Computed values

formula  symmetry  theory  remark  result
Ca2Zr7O16  R-3  r2SCAN shifted to the HSE06 gap  -  n_o(589 nm) 2.06; n (E ∥ c, λ = 589 nm) 2.11
H (hydrogen)  Pa-3  r2SCAN+rVV10  At 298 K the displacement of H is too large for harmonic theory to hold  phonon free energy at 50 K 161 meV/atom; phonon free energy at 100 K 158 meV/atom; phonon free energy at 200 K 143 meV/atom; phonon free energy at 298 K 118 meV/atom; phonon free energy at 600 K 6 meV/atom; phonon free energy at 1000 K -192 meV/atom
Na3PS4 (sodium thiophosphate)  I-43m  r2SCAN shifted to the HSE06 gap  -  E_onset (direct absorption, α = 10/μm) 5.31 eV; direct-transition absorption coefficient α(589 nm) 0.00 per μm; photovoltaic efficiency limit of a 0.5 μm film from direct optical transitions 0.0 %
GaAs5Se6Te3  P3m1  MACE-MPA-0+D3(BJ) (machine-learned potential)  -  average volume per atom 24.0 A^3/atom